DFT results

r2SCAN shifted to the HSE06 gap run on rhodium disulphide in Pnma finished: refractive index at 589 nm (along a) = 4.79, refractive index at 589 nm (along b) = 4.67, refractive index at 589 nm (along c) = 4.27